Calculated properties

CaCu5-type YFe5 was studied in r2SCAN+DMFT at 600 K with a fixed double counting, paramagnetic, where its DMFT bandgap E_g in the PM phase equals 0.0 eV, its largest DMFT instantaneous on-site magnetic moment (z component) equals 2.24 Bohr magnetons and its maximum single-axis long-lived local moment of the paramagnetic phase from DMFT equals 1.55 Bohr magnetons. Within PBEsol+DMFT at 600 K with a fixed double counting, paramagnetic, Ta8Mn7In5 in No. 115 is found to have a DMFT bandgap E_g in the PM phase of 0.0 eV, a DMFT mass renormalization of 1.11, a DMFT electronic specific heat coefficient per formula unit of 20.1 mJ/(mol K²), a largest DMFT instantaneous on-site magnetic moment (z component) of 1.76 Bohr magnetons and a local magnetic moment at long times in dynamical mean-field theory of 0.09 Bohr magnetons.